Q: What does r2SCAN+rVV10 give for P21/c HfO2(11-1) on P42/mnm FeF2(110)?
A: The W_sep is 1.91 J m⁻², the minimum atom–atom distance between film and substrate is 1.92 angstrom and the interfacial dipole shift is -0.78 eV.

Task: estimate the r2SCAN+rVV10 result for a film of I4/mmm TiAl₃(001) on Fm-3m Yb(100).
Answer: W_sep 2.04 J m⁻² and minimum atom–atom distance between film and substrate 3.21 angstrom

Task: estimate the r2SCAN+rVV10 result for a film of Fm-3m Ar(110) on Pm-3m ScF₃(110), coincidence cell 2.
Answer: W_sep 0.0563 J m⁻², minimum atom–atom distance between film and substrate 3.29 angstrom and interfacial dipole shift 0.0168 eV

Task: estimate the r2SCAN+rVV10 result for a Pb(001) coating on HfO₂(111) (baddeleyite structure) (remark: this method failed a lab check: a work of adhesion's change between two substrates).
Answer: W_sep 0.38 J m⁻², interfacial work of adhesion (bounded above by 2γ of the metal) 0.38 J m⁻² and wetting angle 100 degrees

Q: What does r2SCAN+rVV10 give for a film of P-4m2 HgCdTe₂(100) [zincblende (110)] on P-1 Te₃SeO₈(001)?
A: The W_sep is 0.30 J m⁻², the minimum atom–atom distance between film and substrate is 2.49 angstrom and the interfacial dipole shift is 0.72 eV.

Q: What does r2SCAN+rVV10 give for a film of P4/mmm TaRu(110) on I4/mcm Hf₂Si(101)?
A: The W_sep is 4.65 J m⁻², the minimum atom–atom distance between film and substrate is 2.54 angstrom and the Φ(film) − Φ(substrate) is 1.14 eV.

Task: estimate the r2SCAN+rVV10 result for a film of I-42d AgAlS₂(101) on F-43m GaAs(110).
Answer: W_sep 0.57 J m⁻², minimum atom–atom distance between film and substrate 2.31 angstrom and interfacial dipole shift 0.40 eV

Task: estimate the r2SCAN+rVV10 result for a film of P4/nmm SnO(001) on R-3m Ba₃V₂O₈(01-12).
Answer: W_sep 0.312 J m⁻², minimum atom–atom distance between film and substrate 2.91 angstrom and interfacial dipole shift 0.662 eV

Q: What does r2SCAN+rVV10 give for a film of R-3 BaSnF₆(01-12) on Fm-3m HfO₂(110)?
A: The W_sep is 1.66 J m⁻², the minimum atom–atom distance between film and substrate is 1.95 angstrom and the interfacial dipole shift is 0.83 eV.

Q: What does r2SCAN+rVV10 give for a film of Im-3m Nb(110) on P-3m1 MgO₂H₂(0001), coincidence cell 2 (remark: this method failed a lab check: work of separation)?
A: The W_sep is 0.433 J m⁻².

Q: What does r2SCAN+rVV10 give for Cmcm TiSi2(010) on R-3m Sb2Te3(0001) (remark: this method failed a lab check: work of separation)?
A: The W_sep is 1.20 J m⁻².

Q: What does r2SCAN+rVV10 give for a film of R-3c Ga₂O₃(10-11) on C2/c MgGeO₃(110)?
A: The W_sep is 1.28 J m⁻², the minimum atom–atom distance between film and substrate is 1.86 angstrom and the interfacial dipole shift is 0.79 eV.

Task: estimate the r2SCAN+rVV10 result for a film of I4/mmm Th₂N₂Te(101) on P4₂/nmc ZrO₂(101).
Answer: W_sep 0.902 J m⁻², minimum atom–atom distance between film and substrate 2.02 angstrom and interfacial dipole shift -1.63 eV

Q: What does r2SCAN+rVV10 give for a Sn(100) coating on YSi(111) (CrB structure) (remark: this method failed its lab check)?
A: The W_sep is 1.54 J m⁻², the interfacial work of adhesion (bounded above by 2γ of the metal) is 1.19 J m⁻² and the wetting angle is 0 degrees.

Q: What does r2SCAN+rVV10 give for a film of C2/m Al₂O₃(100) on R-3m LiRhO₂(10-14)?
A: The W_sep is 2.75 J m⁻², the minimum atom–atom distance between film and substrate is 1.89 angstrom and the interfacial dipole shift is 0.331 eV.

Task: estimate the r2SCAN+rVV10 result for P42/mnm SnO2(101) on Pnna SnWO4(010).
Answer: W_sep 0.899 J m⁻² and minimum atom–atom distance between film and substrate 2.01 angstrom

Task: estimate the r2SCAN+rVV10 result for a TiAl(101) coating on SnO₂(101) (rutile structure) (remark: the interface didn't stay intact; this method failed its lab check).
Answer: W_sep 4.77 J m⁻², interfacial work of adhesion (bounded above by 2γ of the metal) 4.09 J m⁻² and wetting angle 0 degrees

Task: estimate the r2SCAN+rVV10 result for a film of Fd-3m Si(110) on Pmc2₁ AlInN₂(100) [wurtzite (11-20)].
Answer: W_sep 2.47 J m⁻², minimum atom–atom distance between film and substrate 1.72 angstrom and interfacial dipole shift 1.04 eV

Q: What does r2SCAN+rVV10 give for a film of Pm-3m HoMg(110) on P4₂/nmc Nb₄O₅(100)?
A: The W_sep is 3.29 J m⁻², the minimum atom–atom distance between film and substrate is 1.98 angstrom and the Φ(film) − Φ(substrate) is -0.46 eV.

Q: What does r2SCAN+rVV10 give for a film of C2/m In₂Si₂O₇(010) on Fm-3m BaSe(100)?
A: The W_sep is 1.25 J m⁻², the minimum atom–atom distance between film and substrate is 2.52 angstrom and the interfacial dipole shift is 0.608 eV.

Q: What does r2SCAN+rVV10 give for a film of Pmn2₁ Ag₃PSe₄(010) on P4/nmm LaOF(101)?
A: The W_sep is 0.57 J m⁻², the minimum atom–atom distance between film and substrate is 2.30 angstrom and the interfacial dipole shift is 0.96 eV.

Q: What does r2SCAN+rVV10 give for a film of Fm-3m PbS(100) on I4/mmm Ca₄Bi₂O(001)?
A: The W_sep is 0.614 J m⁻², the minimum atom–atom distance between film and substrate is 2.85 angstrom and the interfacial dipole shift is 0.0169 eV.

Q: What does r2SCAN+rVV10 give for a film of P-3m1 CaMg₂N₂(0001) on P-3m1 SrMg₂N₂(0001)?
A: The W_sep is 2.36 J m⁻², the minimum atom–atom distance between film and substrate is 2.22 angstrom and the interfacial dipole shift is 0.156 eV.

Q: What does r2SCAN+rVV10 give for a film of F-43m AlAs(100) on I4₁/amd In₂S₃(001)?
A: The W_sep is 1.77 J m⁻², the minimum atom–atom distance between film and substrate is 2.22 angstrom and the interfacial dipole shift is -0.97 eV.

Q: What does r2SCAN+rVV10 give for a film of F-43m CdS(111)A on P-3m1 Ge₂Sb₂Te₅(0001)?
A: The W_sep is 0.373 J m⁻², the minimum atom–atom distance between film and substrate is 3.14 angstrom and the interfacial dipole shift is 0.501 eV.

Task: estimate the r2SCAN+rVV10 result for Pm-3m VRh3(100) on Fm-3m TiN(100).
Answer: W_sep 3.04 J m⁻², minimum atom–atom distance between film and substrate 2.04 angstrom and Φ(film) − Φ(substrate) 2.20 eV

Task: estimate the r2SCAN+rVV10 result for a film of F-43m TiPtGe(110) on Pnma P₂O₅(100).
Answer: W_sep 0.32 J m⁻², minimum atom–atom distance between film and substrate 2.19 angstrom and interfacial dipole shift 0.62 eV

Q: What does r2SCAN+rVV10 give for a film of I4₁/amd Sn(100) on P6₃mc MoN(11-20)?
A: The W_sep is 2.14 J m⁻², the minimum atom–atom distance between film and substrate is 2.20 angstrom and the Φ(film) − Φ(substrate) is 0.108 eV.

Q: What does r2SCAN+rVV10 give for Fm-3m Li2S(111) on P21/c LaVO4(010)?
A: The W_sep is 0.508 J m⁻², the minimum atom–atom distance between film and substrate is 1.84 angstrom and the interfacial dipole shift is -0.582 eV.

Q: What does r2SCAN+rVV10 give for a film of Fm-3m Al(111) on P-31c Ti₆O(0001)?
A: The W_sep is 3.65 J m⁻², the minimum atom–atom distance between film and substrate is 2.59 angstrom and the Φ(film) − Φ(substrate) is -0.509 eV.

Q: What does r2SCAN+rVV10 give for a film of Fm-3m YH₂(111) on C2/c Ta₂O₅(100) (remark: this method failed a lab check: work of separation)?
A: The W_sep is 1.28 J m⁻².

Q: What does r2SCAN+rVV10 give for a film of P4₂/nmc HfO₂(100) on Ia-3 Dy₂O₃(110)?
A: The W_sep is 3.31 J m⁻², the minimum atom–atom distance between film and substrate is 2.08 angstrom and the interfacial dipole shift is 1.17 eV.